First-principles data

cubic CaAuBi | r²SCAN | unit cell volume (12 atoms) 329.8 Å³
Eu₄Sc₇Ru₄ (Fm3̄m) | PBE+U | unit-cell volume (120 atoms) 2712 Å³
YNi₂Ir₃ (P6/mmm) | r²SCAN | unit cell volume (Z = 1) 93.60 Å³ | volume per atom 15.60 Å³
Cr2SI2 (Fddd) | r2SCAN+rVV10 | conventional cell volume (40 atoms) 1180 Å³
SnGe₅Si₂ (Pmm2) | GFN1-xTB (tight binding) | unit cell volume (8 atoms) 196.5 Å³
SnSi₅Ge₆ (C2) | r²SCAN | conventional cell volume 537.1 Å³ | number of formula units Z 2
CsUSe3 (Pm-3m) | r2SCAN+rVV10 | cell volume V 162.2 Å³ | number of atoms in the cell 5
SiGeO₄ (P6₃mc) | rigid-ion Morse (force field) | unit-cell volume 226.3 Å³ | number of formula units Z 2
ZrBr₂ (zirconium dibromide) (P6₃/mmc) | r2SCAN+rVV10 | unit-cell volume (Z = 2) 149.2 Å³
PdInF₆ (C2/m) | r2SCAN+rVV10 | unit-cell volume (Z = 2) 214.1 Å³ | volume per atom 13.38 Å³
LiMgBi (Cmcm) | rev-vdW-DF2 | cell volume (Z = 4) 301.9 Å³
Ba₂BiNbO₆ (C2/m) | GGA-PBEsol | unit-cell volume (Z = 2) 309.7 Å³ | volume per atom 15.49 Å³
Ba₂PN₃ (Cmcm) | r²SCAN | unit cell volume (24 atoms) 412.8 Å³
Pd₂Sn₃ (P6₃/mmc) | HSE | unit cell volume (Z = 2) 213.9 Å³
Ga₆P₅As (P3m1) | PET-MAD-S 1.6 (machine-learned potential) | unit cell volume (12 atoms) 247.8 Å³ | volume per atom 20.65 Å³
TiPtTe₄ (P2/m) | rev-vdW-DF2 | cell volume (6 atoms) 159.8 Å³